At the r2SCAN level, Ta2CuB2 (C2/m) shows a volume of the unit cell (Z = 30) of 1690 Å³.
According to PBEsol, Sc2HfIn (P4/mmm) has a volume of the unit cell (Z = 1) of 87.93 Å³ and a volume per atom of 21.98 Å³.
At the SevenNet-0 (machine-learned potential) level, Ti3Ni3PtSb4 (Cm) shows a unit cell volume (22 atoms) of 428.0 Å³.
According to PBEsol, CdTiN2 (R-3m) has a volume of the conventional unit cell (hexagonal axes) of 133.8 Å³ and a number of atoms in the cell of 12.
At the r2SCAN level, PbRuF5 (C2/c) shows a cell volume V (Z = 4) of 478.5 Å³.
According to vdW-DF3-opt1, Ta2Pd (Fmmm) has a unit cell volume of 198.4 Å³ and a number of atoms in the cell of 12.
According to RPBE, Ta2SiGe3 (Amm2) has a unit cell volume of 198.1 Å³, a number of formula units Z of 2 and a volume per atom of 16.51 Å³.
At the MACE-MPA-0 (machine-learned potential) level, Sn2Se (P63/mmc) shows a unit cell volume of 162.5 Å³ and a number of atoms in the cell of 6.
According to PET-OMat-S (machine-learned potential), Zn2SeTe (R3m) has a volume of the conventional unit cell (hexagonal axes) of 319.1 Å³ and a number of formula units Z of 3.
At the r2SCAN+D3(BJ) level, Li2SiSeS2 (Cc) shows a unit cell volume of 485.9 Å³ and a number of formula units Z of 4.
At the HSE06 level, Mg3Au2Cu (Cmmm) shows a volume of the unit cell (Z = 2) of 205.3 Å³ and a volume per atom of 17.11 Å³.
At the revPBE level, MnRh (Pm-3m) shows a volume of the unit cell of 28.61 Å³ and a number of atoms in the cell of 2.
At the PBEsol level, MoFe3Ge4 (R3) shows a cell volume V (hexagonal axes, Z = 3) of 315.5 Å³ and a volume per atom of 13.15 Å³.
According to PBE+D3(BJ), ZnBr2 (R-3m) has a unit cell volume (hexagonal axes) of 226.6 Å³ and a number of atoms in the cell of 9.
According to r2SCAN+rVV10, AgFeF5 (C2/c) has a conventional cell volume (Z = 4) of 382.5 Å³.
At the PET-OMat-S (machine-learned potential) level, Cd5MgSTe5 (P3m1) shows a unit cell volume (Z = 1) of 411.0 Å³ and a volume per atom of 34.25 Å³.
According to MACE-MPA-0 (machine-learned potential), RbO2 (rubidium superoxide) (I4/mmm) has a conventional cell volume of 125.8 Å³, a number of formula units Z of 2 and a volume per atom of 20.97 Å³.
At the r2SCAN level, La2ZnSi (P21/m) shows a unit cell volume (8 atoms) of 214.4 Å³.
According to optB88-vdW, BiSbSe3 (P21/m) has a unit cell volume (Z = 2) of 295.4 Å³ and a volume per atom of 29.54 Å³.
At the PET-OMat-S (machine-learned potential) level, Mg2CuAu4 (I4/mmm) shows a volume of the conventional unit cell (14 atoms) of 255.4 Å³.
According to MACE-MPA-0 (machine-learned potential), Zr2ZnGa (P4/mmm) has a unit cell volume (4 atoms) of 75.04 Å³.
According to rVV10, Ag3VO4 (C2/c) has a volume of the conventional unit cell (Z = 4) of 478.4 Å³.
According to r2SCAN, Ga3NAs2 (I-4m2) has a conventional cell volume of 220.4 Å³ and a number of atoms in the cell of 12.
According to r2SCAN, Zn3Ga2Se6 (R3) has a unit cell volume (hexagonal axes, Z = 3) of 790.4 Å³.